First-principles data

* phenacite (beryllium silicate), temperature: 300: DFT-PBEsol lattice thermal conductivity along c at 300 K by the Boltzmann equation in PBEsol 75.83 W/(m K)
* monoclinic Y2Cu2O5 in C2/m, at 300 K: DFT-r2SCAN lattice thermal conductivity within one 100 nm grain (a) 1.9 W/(m K), lattice thermal conductivity within one 100 nm grain (b) 3.0 W/(m K), lattice thermal conductivity within one 100 nm grain (c) 2.2 W/(m K)